{"formula": "Mg5Pt", "sg": "P-62m", "xc": "r2SCAN meta-GGA", "electronic density of states at the Fermi level N(E_F) [per eV per atom]": 0.37}
{"formula": "Ca2AgAu3Ge4", "sg": "P-4m2", "xc": "r2SCAN meta-GGA", "electronic density of states at the Fermi level N(E_F) [per eV per atom]": 0.33}
{"formula": "LaYIn2", "sg": "Pmmm, no. 47", "xc": "r2SCAN meta-GGA", "electronic density of states at the Fermi level N(E_F) [per eV per atom]": 0.54}
{"formula": "V2ReSi", "sg": "Ama2, no. 40", "xc": "r2SCAN meta-GGA", "electronic density of states at the Fermi level N(E_F) [per eV per atom]": 0.50}
{"formula": "Sc2Zr5In", "sg": "Amm2, no. 38", "xc": "r2SCAN meta-GGA", "electronic density of states at the Fermi level N(E_F) [per eV per atom]": 1.15}
{"formula": "Rb12Au6O", "sg": "R-3, no. 148", "xc": "r2SCAN meta-GGA", "electronic density of states at the Fermi level N(E_F) [per eV per atom]": 0.69}
{"formula": "K3Mn2S4", "sg": "C2/c, no. 15", "xc": "r²SCAN+rVV10", "electronic density of states at the Fermi level N(E_F) [per eV per atom]": 0.18}
{"formula": "hexagonal zirconium monophosphide", "sg": "P6_3/mmc, no. 194", "xc": "r2SCAN meta-GGA", "electronic density of states at the Fermi level N(E_F) [per eV per atom]": 0.31}
{"formula": "SrRhSi2", "sg": "Cmcm", "xc": "r2SCAN meta-GGA", "electronic density of states at the Fermi level N(E_F) [per eV per atom]": 0.32}
{"formula": "ZrCuP", "sg": "P4/nmm, no. 129", "xc": "r2SCAN meta-GGA", "electronic density of states at the Fermi level N(E_F) [per eV per atom]": 0.20}
{"formula": "Ta4CuP", "sg": "P4/mcc, no. 124", "xc": "r2SCAN meta-GGA", "electronic density of states at the Fermi level N(E_F) [per eV per atom]": 0.68}
{"formula": "Ti2Nb6Sn", "sg": "C2/m, no. 12", "xc": "r2SCAN meta-GGA", "electronic density of states at the Fermi level N(E_F) [per eV per atom]": 1.03}
{"formula": "RhAgZn4", "sg": "C2/m, no. 12", "xc": "r2SCAN meta-GGA", "electronic density of states at the Fermi level N(E_F) [per eV per atom]": 0.29}
{"formula": "Y5AuGa4", "sg": "P4/mmm, no. 123", "xc": "r2SCAN meta-GGA", "electronic density of states at the Fermi level N(E_F) [per eV per atom]": 0.44}
{"formula": "FePd2Au2", "sg": "I4/mmm", "xc": "r2SCAN meta-GGA", "electronic density of states at the Fermi level N(E_F) [per eV per atom]": 0.40}
{"formula": "YHfPt2", "sg": "P2_1/m, no. 11", "xc": "r2SCAN meta-GGA", "electronic density of states at the Fermi level N(E_F) [per eV per atom]": 0.42}
{"formula": "Sr2WN3", "sg": "C2/c", "xc": "r2SCAN meta-GGA", "electronic density of states at the Fermi level N(E_F) [per eV per atom]": 0.25}
{"formula": "TlNiS", "sg": "P2_1/c, no. 14", "xc": "r²SCAN+rVV10", "electronic density of states at the Fermi level N(E_F) [per eV per atom]": 0.051}
{"formula": "CsGaSnTe3", "sg": "Cmcm", "xc": "r²SCAN+rVV10", "electronic density of states at the Fermi level N(E_F) [per eV per atom]": 0.056}
{"formula": "Ba2SrGa2Sn2", "sg": "Immm", "xc": "r2SCAN meta-GGA", "electronic density of states at the Fermi level N(E_F) [per eV per atom]": 0.29}
{"formula": "Zr3Pd4Ge4", "sg": "Immm, no. 71", "xc": "r2SCAN meta-GGA", "electronic density of states at the Fermi level N(E_F) [per eV per atom]": 0.22}
{"formula": "Ba2Sr2Pt", "sg": "C2/m, no. 12", "xc": "r²SCAN+rVV10", "electronic density of states at the Fermi level N(E_F) [per eV per atom]": 0.60}
{"formula": "Sc3Pt2Zn", "sg": "P-3m1", "xc": "r2SCAN meta-GGA", "electronic density of states at the Fermi level N(E_F) [per eV per atom]": 0.57}
{"formula": "Ca2Ir3ZnSi4", "sg": "P-4m2, no. 115", "xc": "r2SCAN meta-GGA", "electronic density of states at the Fermi level N(E_F) [per eV per atom]": 0.49}
{"formula": "WMnCo2", "sg": "P4/mmm, no. 123", "xc": "r2SCAN meta-GGA", "electronic density of states at the Fermi level N(E_F) [per eV per atom]": 0.65}
{"formula": "CuAuAl", "sg": "C2/m", "xc": "r2SCAN meta-GGA", "electronic density of states at the Fermi level N(E_F) [per eV per atom]": 0.27}
{"formula": "ordered YIn2.5Ga0.5", "sg": "Pbam, no. 55", "xc": "r2SCAN meta-GGA", "electronic density of states at the Fermi level N(E_F) [per eV per atom]": 0.45}
{"formula": "SrPd2P4", "sg": "Fddd, no. 70", "xc": "r2SCAN meta-GGA", "electronic density of states at the Fermi level N(E_F) [per eV per atom]": 0.36}
{"formula": "Ca2Au3In4Si2", "sg": "Cmmm, no. 65", "xc": "r2SCAN meta-GGA", "electronic density of states at the Fermi level N(E_F) [per eV per atom]": 0.35}
{"formula": "Ni2CuAgN", "sg": "P4/mmm, no. 123", "xc": "r2SCAN meta-GGA", "electronic density of states at the Fermi level N(E_F) [per eV per atom]": 0.48}
{"formula": "Ca6P3O", "sg": "Cmc2_1, no. 36", "xc": "r²SCAN+rVV10", "electronic density of states at the Fermi level N(E_F) [per eV per atom]": 0.30}
{"formula": "CsOsRhP2", "sg": "I-4m2", "xc": "r2SCAN meta-GGA", "electronic density of states at the Fermi level N(E_F) [per eV per atom]": 0.25}